Sr2Ni [C2/m, monoclinic] | r²SCAN | unit cell volume (12 atoms) 451.0 Å³
Al4Si3O12 [Pnma, orthorhombic] | HSE06 | unit cell volume (76 atoms) 816.2 Å³
Pt4GeV [P-6m2, hexagonal] | MACE-MPA-0 (machine-learned potential) | unit cell volume (Z = 1) 92.37 Å³
diamond (carbon) | SCAN | unit cell volume (8 atoms) 44.82 Å³
Ni3Si5P [P3m1, trigonal] | r²SCAN | unit cell volume (Z = 1) 119.2 Å³ | volume per atom 13.24 Å³
CoRhZn2 [I4/mmm, tetragonal] | r²SCAN | unit cell volume (Z = 2) 103.5 Å³
SrLa3SnSe3 [Pm-3m, cubic] | r2SCAN+rVV10 | unit cell volume (8 atoms) 245.4 Å³
TaVFe [P4/nbm, tetragonal] | PBEsol | unit cell volume (Z = 8) 332.5 Å³
Th2NiP2 [P6_3/mmc, hexagonal] | r²SCAN | unit cell volume 208.8 Å³ | number of formula units Z 2
Pd2Si [I4/mmm] | PET-OMat-S (machine-learned potential) (remark: doubtful) | unit cell volume 93.88 Å³ | number of formula units Z 2
Zn15Sn16CSb32 [P-4, tetragonal] | HSEsol | unit cell volume 1956 Å³ | number of formula units Z 1
WRu2Ir [P4/mmm, tetragonal] | r²SCAN | unit cell volume 56.78 Å³ | number of formula units Z 1
GaAsO3 [R3m, rhombohedral] | HSE06 | unit cell volume (hexagonal axes) 188.4 Å³ | number of formula units Z 3
Sr2Rh2GeSi [P4mm] | optB86b-vdW (remark: doubtful: it relaxed to a cell whose proportions differ from the given one's by over 8%) | unit cell volume 141.5 Å³ | number of formula units Z 1
Sr3Al5P [Amm2] | r²SCAN | unit cell volume 950.8 Å³ | number of formula units Z 4
GaRhMoO6 [P4_2nm, tetragonal] | r²SCAN | unit cell volume 189.4 Å³ | number of atoms in the cell 18
Nd2PdO4 [Cmce, orthorhombic] | r²SCAN | unit cell volume 405.2 Å³ | number of atoms in the cell 28
LiGeVO4 [Cmcm] | PBE+U | unit cell volume (Z = 4) 301.6 Å³
CsBrF6 [R-3m] | LDA | unit cell volume (hexagonal axes) 398.2 Å³ | number of formula units Z 3 | volume per atom 16.59 Å³
LiBaInS3 [Imm2, orthorhombic] | r2SCAN+rVV10 | unit cell volume 281.4 Å³ | number of atoms in the cell 12
Ba2CrTeO6 [Fm-3m, cubic] | PBEsol (remark: doubtful) | unit cell volume (40 atoms) 540.5 Å³
uzonite (tetraarsenic pentasulfide) | optPBE-vdW | unit cell volume 482.5 Å³ | number of atoms in the cell 18
WMoO6 [Cmmm, orthorhombic] | PBEsol | unit cell volume 719.3 Å³ | number of formula units Z 6
TlThSbO6 [P312] | r2SCAN+rVV10 | unit cell volume 128.8 Å³ | number of atoms in the cell 9